| Compound | Symmetry | System | Theory | Remark | Result |
|---|---|---|---|---|---|
| YPt2B | P6222 | - | r2SCAN + spin-orbit coupling | The undoped crystal's own electrons and holes change the coefficient by 10 μV/K or more up to 10²¹ per cm³ at 300 K, up to 10²¹ at 600 K and up to 10²¹ at 900 K, and the second set's often at heavier doping and lower temperature too. Those values, of which some even have their sign reversed, hang on the overlap, and on giving electrons and holes the same relaxation time. r2SCAN can close a real gap. HSE06 gives these bands no gap | intrinsic electrical conductivity in the a direction divided by the relaxation time at 300 K 29 ×10¹⁸ per Ω m s; intrinsic electrical conductivity in the a direction divided by the relaxation time at 600 K 33 ×10¹⁸ per Ω m s; intrinsic electrical conductivity in the a direction divided by the relaxation time at 900 K 38 ×10¹⁸ per Ω m s; intrinsic σ/τ along c at 300 K 57 ×10¹⁸ per Ω m s; intrinsic σ/τ along c at 600 K 64 ×10¹⁸ per Ω m s; intrinsic σ/τ along c at 900 K 73 ×10¹⁸ per Ω m s |
| Lu2SiO5 | P21/c | at 300 K | DFT (r2SCAN) | - | size of cubic forces relative to harmonic forces in per cent for classical thermal motion 13; percent of heat-carrying phonon scattering due to four-phonon processes 8; percentage of κ_lat carried by phonon coherences 10 |
| Si(111)–Rh2Si interface, with S segregated at the interface | - | - | DFT (r2SCAN) | - | interface energy E_int 0.02 J/m^2 |
| Ti3MoIr2 | Cmmm | - | hybrid DFT (HSE06) | without LO-TO splitting | ω_max(Γ) 310 cm⁻¹ |
| Ca6Pb2NF | Fm-3m | - | DFT (r2SCAN) | - | theoretical direct band gap 0.42 eV; theoretical band gap in the presence of spin-orbit coupling 0.09 eV |
| Mn2SnPb3 | Fmm2 | - | DFT (r2SCAN) | - | DOS near E_F (about ±0.2 eV) 0.707 states/eV per atom; electron spin polarization in an energy window around E_F -38.91 %; largest single-site spin moment (m_max) 3.678 μ_B |
| C15H12O7 | P-1 | - | r2SCAN+rVV10 | - | distance to the convex hull 251 meV per atom; E_coh per atom 5.19 eV/atom; theoretical density 1.59 g/cm^3 |
| cobalt(II) pyroarsenate | Cm | - | r2SCAN+U shifted to the HSE06 gap | - | long-wavelength refractive index 1.87; high-frequency dielectric constant 3.48; index of refraction at 589 nm 1.90; optical birefringence (λ → ∞) 0.015; 589 nm birefringence 0.017; Abbe no. 35 |
| Y4Si7 | C2/m | - | DFT (r2SCAN) | - | B_0 82 GPa |
| Sr2Pt3ZnGa4 | P-4m2 | - | DFT (r2SCAN) | - | Pt–Ga nearest-neighbor distance 2.54 Å; Zn–Ga nearest-neighbor distance 2.56 Å; Sr–Ga nearest-neighbor distance 3.34 Å |
| Dy5C2Br9 | P21/c | - | r2SCAN+rVV10 | - | avg. Bader vol. (Dy) 16.0 Å³; avg. Bader vol. (C) 14.8 Å³; avg. Bader vol. (Br) 37.1 Å³ |
| Cu6ZnGa2 | C2/m | - | DFT (r2SCAN) | - | unscreened Drude ħω_p 8.66 eV; minimum unscreened ħω_p over polarizations 8.42 eV; lowest-energy plasmon 14.56 eV; plasmonic quality factor −ε_1/ε_2 at 633 nm 1.0; solar energy absorption of an opaque layer 21 %; light transmittance τ_v of a 10 nm layer 32 % |